[rev-vdW-DF2] rhombohedral WS₂, 2D sheet, layer count 2: energy of cleavage = 0.42 J/m²
[PBE] gamma-AlTi (space group #123), periodic 1/1 multilayer: electronic density of states near the Fermi level (within about 0.4 eV) = 0.891 states/eV per atom, free-carrier plasma energy averaged over all directions = 4.835 eV, bare in-plane plasma frequency ωp,ab = 5.006 eV, c-axis Drude plasma frequency = 4.472 eV, orientation-averaged ρλ product = 8.833 10⁻¹⁶ Ω m², ρλ figure of merit for basal-plane transport = 8.233 10⁻¹⁶ Ω m²
[the study of doping limits (r2SCAN, against HSE06's band edges)] BeGeN2 (space group P-4m2): p-type doping limit relative to the valence band maximum = 1.05 eV, n-type doping limit below the conduction band minimum = 1.21 eV
[PBE] tetragonal TiIr₂W (space group #123): formation enthalpy = -0.52 eV per atom
[r2SCAN] tetragonal OsCaSi (space group #129), without spin polarization: cell volume per atom = 20.2 Å³/atom
[r2SCAN] tetragonal Pd₂LaO₄ (space group #88): formation enthalpy = -1.77 eV per atom
[r2SCAN+U] triclinic WVO₄ (space group #2): computed minimum vertical gap between the valence and conduction bands = 1.14 eV
[PBE] trigonal ZrSe₂ (space group #164): density = 4.81 g/cc, E_hull (compound itself excluded from the hull) = -109 meV atom⁻¹, cohesive energy = 5.17 eV per atom [experimental value: density = 5.48 g/cm³ (hexagonal), cohesive energy = 5.09 eV per atom (heats of formation)]
[r2SCAN] skutterudite Fe₄CeAs₁₂: maximum magnetic moment on an individual atom = 0.69 μ_B, volume magnetization μ0M = 0.00 T, abs(P(EF)) = 100 %
[perturbation theory (r2SCAN)] Mg2Zn3SeS4 (space group I-4m2): high-frequency dielectric constant ε∞ used in the AMSET calculation = 4.8
[r2SCAN] tetragonal CuKTe₂ (space group #129): computed VBM–CBM gap = 0.00 eV
[PBEsol] orthorhombic W₂NbTaS₈ (space group #35): electronic density of states near the Fermi level (within about 0.4 eV) = 0.442 states/eV per atom
[PBE+D3(BJ)] monoclinic TiZrSe₃Te (space group #6), 2D sheet, layer count 5: energy of cleavage = 0.54 J/m²
[r2SCAN+rVV10, for the best-conducting or the mean polarisation] orthorhombic YLuTe₆ (space group #38): energy of the first plasmon for the polarisation of highest conductivity or averaged over polarisations = 16.79 eV
[HSE06] CsTlY2Te4 (space group P2/m): computed VBM–CBM gap = 1.72 eV
[PBEsol] orthorhombic PdSe₂ (space group #61), (100) surface plane, 6.3 Å thick layer (remark: doubtful: it includes the strain energy of another functional's geometry): surface formation energy = 0.50 J/m²